compound & symmetry & method & result \\
\hline
Ca$_2$CoRu$_3$B$_4$ & P$\bar{4}$m2 & r2SCAN & Bader partial charge averaged over Ca sites 1.45 e; Bader partial charge averaged over Co sites -0.10 e; Bader partial charge averaged over Ru sites -0.47 e; Bader partial charge averaged over B sites -0.35 e \\
RbFeRu$_2$O$_8$ & C2/m & r2SCAN+U & Bader partial charge averaged over Rb sites 0.91 e; Bader partial charge averaged over Fe sites 1.93 e; Bader partial charge averaged over Ru sites 2.15 e; Bader partial charge averaged over O sites -0.89 e \\
RbCeCuSe$_3$ & Cmcm & r2SCAN+rVV10 & Bader partial charge averaged over Rb sites 0.81 e; Bader partial charge averaged over Ce sites 1.82 e; Bader partial charge averaged over Cu sites 0.35 e; Bader partial charge averaged over Se sites -0.99 e \\
Mn$_3$CoB$_4$ & Pm & r2SCAN & Bader partial charge averaged over Mn sites 0.72 e; Bader partial charge averaged over Co sites 0.22 e; Bader partial charge averaged over B sites -0.59 e \\
KMnCrSe$_3$ & P2$_1$/m & r2SCAN & Bader partial charge averaged over K sites 0.82 e; Bader partial charge averaged over Mn sites 0.98 e; Bader partial charge averaged over Cr sites 1.25 e; Bader partial charge averaged over Se sites -1.02 e \\
YAg$_5$Zn$_7$ & Imm2 & r2SCAN & Bader partial charge averaged over Y sites 1.71 e; Bader partial charge averaged over Ag sites -0.41 e; Bader partial charge averaged over Zn sites 0.05 e \\
C15H16N2S & P-1 & r2SCAN+rVV10 & Bader partial charge averaged over C sites 0.08 e; Bader partial charge averaged over H sites 0.10 e; Bader partial charge averaged over N sites -1.32 e; Bader partial charge averaged over S sites -0.08 e \\
Cu2InF8 & C2/m & r2SCAN & Bader partial charge averaged over Cu sites 1.63 e; Bader partial charge averaged over In sites 2.24 e; Bader partial charge averaged over F sites -0.69 e \\
CuPt$_2$S$_4$ & P2/m & r2SCAN & Bader partial charge averaged over Cu sites 0.58 e; Bader partial charge averaged over Pt sites 0.49 e; Bader partial charge averaged over S sites -0.39 e \\
BaInSn & P6$_3$/mmc & r2SCAN & Bader partial charge averaged over Ba sites 1.23 e; Bader partial charge averaged over In sites -0.31 e; Bader partial charge averaged over Sn sites -0.92 e \\
SrPd$_8$Cu$_4$ & I4/mmm & r2SCAN & Bader partial charge averaged over Sr sites 1.39 e; Bader partial charge averaged over Pd sites -0.25 e; Bader partial charge averaged over Cu sites 0.15 e \\
WO(Se$_2$O$_5$)(SeO$_3$) & Cc & r2SCAN+rVV10 & Bader partial charge averaged over W sites 3.12 e; Bader partial charge averaged over Se sites 2.12 e; Bader partial charge averaged over O sites -1.05 e \\
Y$_3$Ru$_3$Ge$_2$Si & P$\bar{6}$2m & r2SCAN & Bader partial charge averaged over Y sites 1.66 e; Bader partial charge averaged over Ru sites -0.85 e; Bader partial charge averaged over Ge sites -1.26 e; Bader partial charge averaged over Si sites 0.11 e \\
C$_{15}$H$_{13}$Cl$_2$NOS & P$\bar{1}$ & r2SCAN+rVV10 & Bader partial charge averaged over C sites 0.12 e; Bader partial charge averaged over H sites 0.05 e; Bader partial charge averaged over O sites -1.19 e; Bader partial charge averaged over N sites -1.28 e; Bader partial charge averaged over S sites 0.38 e; Bader partial charge averaged over Cl sites -0.19 e \\
NaTaF$_6$ & Fm$\bar{3}$m & r2SCAN & Bader partial charge averaged over Na sites 0.92 e; Bader partial charge averaged over Ta sites 3.31 e; Bader partial charge averaged over F sites -0.70 e \\
YAgW2O8 & C2/m & r2SCAN & Bader partial charge averaged over Ag sites 0.75 e; Bader partial charge averaged over Y sites 2.35 e; Bader partial charge averaged over W sites 3.07 e; Bader partial charge averaged over O sites -1.16 e \\
Ag6SeF5 & C2/m & r2SCAN & Bader partial charge averaged over Ag sites 0.69 e; Bader partial charge averaged over Se sites -0.37 e; Bader partial charge averaged over F sites -0.75 e \\
La$_2$Co$_2$Zn & C2/c & r2SCAN & Bader partial charge averaged over La sites 1.10 e; Bader partial charge averaged over Co sites -0.83 e; Bader partial charge averaged over Zn sites -0.53 e \\
Ca2MgPt2Ga3 & Cm & r2SCAN & Bader partial charge averaged over Ca sites 1.38 e; Bader partial charge averaged over Mg sites 1.43 e; Bader partial charge averaged over Pt sites -1.95 e; Bader partial charge averaged over Ga sites -0.10 e \\
Ca$_3$Ni$_2$Rh$_2$As$_4$ & P$\bar{3}$m1 & r2SCAN & Bader partial charge averaged over Ca sites 1.42 e; Bader partial charge averaged over Ni sites -0.36 e; Bader partial charge averaged over Rh sites -0.28 e; Bader partial charge averaged over As sites -0.75 e \\
Hf3Cu2Ga4 & Cm & r2SCAN & Bader partial charge averaged over Hf sites 1.42 e; Bader partial charge averaged over Cu sites -0.73 e; Bader partial charge averaged over Ga sites -0.70 e \\
Zr$_3$Fe$_8$Sn & R3m & r2SCAN & Bader partial charge averaged over Zr sites 1.36 e; Bader partial charge averaged over Fe sites -0.47 e; Bader partial charge averaged over Sn sites -0.30 e \\
CaYAuTe3 & C2/m & r2SCAN+rVV10 & Bader partial charge averaged over Ca sites 1.48 e; Bader partial charge averaged over Y sites 1.85 e; Bader partial charge averaged over Au sites -0.42 e; Bader partial charge averaged over Te sites -0.97 e \\
Ir$_5$BeGa$_4$ & P4/mmm & r2SCAN & Bader partial charge averaged over Ir sites -1.04 e; Bader partial charge averaged over Be sites 1.62 e; Bader partial charge averaged over Ga sites 0.90 e \\
strontium-intercalated graphite (SrC$_6$) & - & r2SCAN & Bader partial charge averaged over Sr sites 1.20 e; Bader partial charge averaged over C sites -0.20 e \\
CrSb(SeO$_3$)$_4$ & P2$_1$/c & r2SCAN+U & Bader partial charge averaged over Cr sites 1.95 e; Bader partial charge averaged over Sb sites 3.12 e; Bader partial charge averaged over Se sites 2.12 e; Bader partial charge averaged over O sites -1.13 e \\
Sr$_3$Zn$_3$In & C2/m & r2SCAN & Bader partial charge averaged over Sr sites 1.27 e; Bader partial charge averaged over Zn sites -0.99 e; Bader partial charge averaged over In sites -0.84 e \\
MnRhPd6 & C2/m & r2SCAN & Bader partial charge averaged over Mn sites 0.97 e; Bader partial charge averaged over Rh sites 0.12 e; Bader partial charge averaged over Pd sites -0.18 e \\
Ag$_2$SnSe$_2$ & C2/c & r2SCAN+rVV10 & Bader partial charge averaged over Ag sites 0.22 e; Bader partial charge averaged over Sn sites 0.90 e; Bader partial charge averaged over Se sites -0.67 e \\
RbSbBrF3 & P-1 & r2SCAN & Bader partial charge averaged over Rb sites 0.91 e; Bader partial charge averaged over Sb sites 2.06 e; Bader partial charge averaged over Br sites -0.68 e; Bader partial charge averaged over F sites -0.77 e \\
BaMg$_2$Tl$_2$ & I4/mmm & r2SCAN & Bader partial charge averaged over Ba sites 1.25 e; Bader partial charge averaged over Mg sites 1.29 e; Bader partial charge averaged over Tl sites -1.92 e \\
V$_3$Mn$_2$Ru & P4/mmm & r2SCAN & Bader partial charge averaged over V sites 0.76 e; Bader partial charge averaged over Mn sites -0.52 e; Bader partial charge averaged over Ru sites -1.24 e \\